DFT results

When NbMoS4 (P-3m1) (on the lattice of NbMoSe4) is calculated with r²SCAN+rVV10, the density of states within about 0.4 eV of the Fermi energy is 0.384 states/eV per atom. When YAgS₂ (P2/m, no. 10) is calculated with MACE-MPA-0 (machine-learned potential), the mean atomic volume is 24 Å3/atom. When SiS₂ (P2₁/c, no. 14) is calculated with r²SCAN+rVV10, the per cent change in a-axis length for a unit-cell volume change of 1 per cent is 0.46, the percent change in lattice parameter b per 1% change in volume is 0.39 and the Δc/c (%) per 1% ΔV/V is 0.11. We ran r²SCAN+rVV10 on UOCl₄ (I4/m, no. 87) and found that its E_above_hull is 25 meV atom⁻¹, its cohesion energy is 4.46 eV atom⁻¹, its crystallographic density D_x is 4.17 g/cm³ and its formation energy with SOC is -2.149 eV atom⁻¹.